Calculations on LiCaInN2 (space group P21/c) with r2SCAN meta-GGA yield a conduction-band effective mass at 5° from the a axis of 0.18 m_e, an electron effective mass in a direction tilted 5 degrees from the perpendicular to the ab plane of 0.26 m_e and a me* along b of 0.28 m_e.
Calculations on La4FeSb2Se10 (space group Pbcm) with r2SCAN+rVV10 yield a me* along c of 0.78 m_e, a me* along b of 6.2 m_e and an electron m* (∥ a) of 7.6 m_e.
With r2SCAN+rVV10, we obtain for Tl2La2PaS6 (space group C2/m) an electron mass 16° off the [10−1] direction of 2.4 m_e, a me* along b of 2.8 m_e and an electron mass 12° off the [101] direction of 8.2 m_e.
With r2SCAN+rVV10, we obtain for Rb2LaYSe4 (space group P2/m) a me* along b of 0.57 m_e, a conduction-band effective mass at 3° from the a axis of 0.58 m_e and an electron effective mass in a direction tilted 3 degrees from the perpendicular to the ab plane of 0.77 m_e.
Calculations on Ba4Te2SeS (space group P2/m) with r2SCAN+rVV10 yield a conduction-band effective mass at 13° from the a axis of 0.41 m_e, a me* along b of 0.42 m_e and an electron effective mass in a direction tilted 13 degrees from the perpendicular to the ab plane of 0.43 m_e.
Calculations on CaNb2O(P4O13)(P2O7) (space group C2/m) with r2SCAN meta-GGA yield a me* along b of 0.56 m_e.
With r2SCAN+rVV10, we obtain for Rb2LiSrCl5 (space group Cmc21) an electron m* (∥ a) of 0.41 m_e, a me* along c of 0.51 m_e and a me* along b of 0.60 m_e.
Calculations on CsCaInO3 (space group Cmcm) with r2SCAN meta-GGA yield a me* along b of 0.36 m_e, a me* along c of 0.42 m_e and an electron m* (∥ a) of 0.46 m_e.
Calculations on Ag2CdSiTeS3 (space group Cm) with r2SCAN meta-GGA yield a conduction-band effective mass at 20° from the a axis of 0.19 m_e, a me* along b of 0.20 m_e and an electron effective mass in a direction tilted 20 degrees from the perpendicular to the ab plane of 0.22 m_e.
Calculations on AuPO4 (space group C2/c) with r2SCAN meta-GGA yield a me* along c of 3.8 m_e, a me* along b of 4.3 m_e and an electron effective mass m* parallel to the reciprocal axis a* of 9.2 m_e.
With r2SCAN meta-GGA, we obtain for LiLaBiH (space group P4/nmm) an in-plane electron effective mass m*ab of 0.37 m_e and a me* along c of 1.0 m_e.
Calculations on Rb3K3CdBr8 (space group R-3m) with r2SCAN+rVV10 yield an in-plane electron effective mass m*ab of 0.52 m_e and a me* along c of 0.53 m_e.
With r2SCAN meta-GGA, we obtain for Li2Si2O5 (space group Pbcn) a me* along b of 0.53 m_e, an electron m* (∥ a) of 0.55 m_e and a me* along c of 0.59 m_e.
With r2SCAN meta-GGA, we obtain for Ca3Ga2P4 (space group Pnnm) a me* along c of 0.14 m_e, a me* along b of 1.5 m_e and an electron m* (∥ a) of 2.3 m_e.
Calculations on Rb2BaHg2S4 (space group C2/m) with r2SCAN+rVV10 yield a me* along b of 0.23 m_e, an electron effective mass in a direction tilted 29 degrees from the perpendicular to the ab plane of 0.33 m_e and an electron mass 8° off the [10−1] direction of 0.38 m_e.
Calculations on ZnIn2CrCl6 (space group Cm) with r2SCAN+U+rVV10 yield a me* along b of 1.1 m_e.
With r2SCAN meta-GGA, we obtain for Na2ZrGeS5 (space group Cmc21) an electron m* (∥ a) of 0.19 m_e, a me* along c of 0.67 m_e and a me* along b of 3.5 m_e.
Calculations on NiSnTeO6 (space group P-31c) with r2SCAN+U yield an in-plane electron effective mass m*ab of 0.29 m_e and a me* along c of 0.34 m_e.
With r2SCAN+rVV10, we obtain for C8H4BrN2OTl (space group P21/c) a me* along b of 1.8 m_e and a conduction-band effective mass at 2° from the a axis of 18 m_e.
With r2SCAN+rVV10, we obtain for K3Bi3TiS8 (space group R-3m) an in-plane electron effective mass m*ab of 0.80 m_e and a me* along c of 40 m_e.
With r2SCAN+U+rVV10, we obtain for C12H18Co3N4O18 (space group P-1) an electron mass 9° off the [111] direction of 4.2 m_e and an electron mass 9° off the [1−1−1] direction of 9.8 m_e.
Calculations on DyPN2 (space group Pmmn) with r2SCAN meta-GGA yield a me* along b of 0.62 m_e, a me* along c of 0.72 m_e and an electron m* (∥ a) of 0.78 m_e.
Calculations on Hg(PF6)I (space group P1) with r2SCAN+rVV10 yield an electron m* (∥ a) of 0.20 m_e, an effective electron mass at 9° to the c direction of 1.4 m_e and a me* at 9° from the (010) plane normal of 2.2 m_e.
Calculations on ordered Mg0.5Cd0.5S (space group P-4m2) with r2SCAN meta-GGA yield an in-plane electron effective mass m*ab of 0.24 m_e and a me* along c of 0.25 m_e.